First-principles data

With PET-MAD-S 1.6 (machine-learned potential), we obtain for As4 Pd3 Pt1 Sr2 (space group Cm) a cell volume V (Z = 2) of 403.9 Å³.
Calculations on Ga1 In3 O6 (space group R3) with PBEsol yield a cell volume V (hexagonal axes) of 358.3 Å³, a number of atoms in the cell of 30 and a volume per atom of 11.94 Å³.
Calculations on Cd1 Tl8 (space group I4/mmm) with r2SCAN yield a cell volume V (18 atoms) of 521.8 Å³.
With CHGNet 0.3.0+D3(BJ) (machine-learned potential), we obtain for tetragonal BiOBr (space group P4/nmm) a cell volume V of 124.4 Å³ and a number of atoms in the cell of 6.
Calculations on Ba1 F6 Ge1 (space group R$\bar{3}$m) with PBE+D3 yield a cell volume V (hexagonal axes) of 351.0 Å³ and a number of formula units Z of 3.
Calculations on Cd1 Se2 Zn1 (space group P3m1) with PET-OMAD-S+D3(BJ) (machine-learned potential) yield a cell volume V (4 atoms) of 97.48 Å³ and a volume per atom of 24.37 Å³.
With r2SCAN, we obtain for Ca3Ti2VN6 (space group P-3m1) a cell volume V (Z = 1) of 135.6 Å³.
Calculations on Li2AuSn (space group F-43m) with LDA yield a cell volume V of 258.4 Å³, a number of atoms in the cell of 16 and a volume per atom of 16.15 Å³.
Calculations on Cs1 Ga1 S6 Sn2 (space group P1) with r2SCAN+rVV10 yield a cell volume V (10 atoms) of 271.5 Å³ and a volume per atom of 27.15 Å³.
Calculations on Cu1 Mg1 O8 W2 (space group P2) with PET-OMat-S (machine-learned potential) yield a cell volume V of 137.2 Å³ and a number of formula units Z of 1.
Calculations on bixbyite In2O3 (space group Ia-3) with OFR2 yield a cell volume V of 1051 Å³ and a number of atoms in the cell of 80.
Calculations on Ta2CuPdAl2 (space group C2/m) with EAM (force field) (remark: doubtful: it relaxed to a cell whose proportions differ from the given one's by over 8%) yield a cell volume V of 192.9 Å³, a number of formula units Z of 2 and a volume per atom of 16.07 Å³.
With r2SCAN, we obtain for Be1 Si1 Zr1 (space group P6$_{3}$/mmc) a cell volume V (6 atoms) of 87.19 Å³.
With LDA, we obtain for Al1 As2 In2 P1 (space group Cm) a cell volume V (12 atoms) of 297.2 Å³ and a volume per atom of 24.77 Å³.
With PET-OMat-S (machine-learned potential), we obtain for RbKCsP (space group P63mc) a cell volume V (Z = 2) of 345.3 Å³ and a volume per atom of 43.16 Å³.
With r2SCAN+rVV10, we obtain for As1 In2 N1 (space group P4$_{1}$2$_{1}$2) a cell volume V of 347.0 Å³ and a number of formula units Z of 4.
Calculations on Ga1 In3 Rh4 (space group P4/mmm) with r2SCAN yield a cell volume V of 125.8 Å³ and a number of formula units Z of 1.
Calculations on SrCaPt10 (space group P6/mmm) with PET-MAD-S 1.6 (machine-learned potential) yield a cell volume V (12 atoms) of 220.7 Å³.
Calculations on Li5AlO4 (space group P2/m) with TPSS yield a cell volume V (Z = 1) of 79.47 Å³.
Calculations on Co1 Hf1 Si1 (space group Pnma) with r2SCAN yield a cell volume V of 172.0 Å³ and a number of atoms in the cell of 12.
Calculations on B2 PdAl with EAM (force field) yield a cell volume V (2 atoms) of 32.17 Å³ and a volume per atom of 16.09 Å³.
Calculations on Ga1 Si2 Y2 (space group Immm) with r2SCAN+D3(BJ)-ATM yield a cell volume V (Z = 2) of 201.9 Å³.
With r2SCAN, we obtain for Cd3 Ge1 N1 (space group Pm$\bar{3}$m) a cell volume V (Z = 1) of 94.47 Å³.
With PBEsol, we obtain for rock-salt LiBr a cell volume V (8 atoms) of 158.3 Å³.